First-principles data

When Ta₂Nb₂In [C2/m, No. 12] is calculated with r²SCAN, the volume-normalised absorption cross-section of a small spherical particle in water over 400–700 nm is 12 μm²/μm³ and the volume-normalised absorption cross-section of a small spherical particle in water over 700–1350 nm is 4.2 μm²/μm³.

When BaPd(PO₄)₂ [C2/m, No. 12] (at T = 300 K) is calculated with r²SCAN, the median heat-carrier speed in the most thermally conductive direction is 2.4 km s⁻¹.

We ran r²SCAN+rVV10 on Ac₃AuSiS₇ [P6₃, No. 173] and found that its ΔE_hull is 0.0 meV per atom, its cohesive energy is 5.37 eV atom⁻¹, its ρ is 6.37 g/cm^3 and its formation enthalpy with spin-orbit coupling is -1.893 eV atom⁻¹.

When the CoAsTe (001) surface [Pbca, No. 61] (spin-paired calculation) is calculated with r²SCAN+rVV10, the work function is 4.79 eV.